K2Fe7O10 (P1) by r2SCAN+U -> density 3.94 g/cc, energy relative to the most stable decomposition products 116 meV/atom